{"compound": "V2U2Cs4O13", "space_group": "Pmmn, orthorhombic", "method": "r2SCAN meta-GGA", "shear modulus G [GPa]": 18.5, "E [GPa]": 47.0, "lateral contraction ratio ν": 0.27, "crystallographic density Dx [g/cm3]": 5.27, "B [GPa]": 32.1, "universal elastic anisotropy index": 0.37}